Calculated properties

compound  symmetry  theory  result
WCr5  Cmmm  r2SCAN  energy above the convex hull 101 meV atom⁻¹; cohesive energy per atom 4.13 eV atom⁻¹; total density of states (TDOS) at EF 0.18 per eV per atom; unrenormalised electronic heat capacity coefficient 2.52 mJ/(mol K²); theoretical density 9.27 g/cm³; SOC-corrected formation energy 0.105 eV atom⁻¹
Ba3La2Sb4  P-1, #2  PET-MAD, harmonic, on a structure that the potential relaxed and DFT didn't  upper-to-lower edge frequency ratio of the lowest phonon band gap (machine-learning potential, 1 if no gap) 1; ZPE (MLIP) 16.0 meV atom⁻¹; vibrational entropy at 298 K by a learned potential 439.2 J/(mol K)
Ca3LaSn12  P4/mmm, #123  r2SCAN  energy above the convex hull 41 meV atom⁻¹; cohesive energy per atom 3.49 eV atom⁻¹; total density of states (TDOS) at EF 0.39 per eV per atom; unrenormalised electronic heat capacity coefficient 14.7 mJ/(mol K²); theoretical density 6.51 g/cm³; SOC-corrected formation energy -0.407 eV atom⁻¹
LaPd3Al5  Cmcm, #63  r2SCAN  energy above the convex hull 62 meV atom⁻¹; cohesive energy per atom 4.57 eV atom⁻¹; total density of states (TDOS) at EF 0.38 per eV per atom; unrenormalised electronic heat capacity coefficient 8.10 mJ/(mol K²); theoretical density 5.91 g/cm³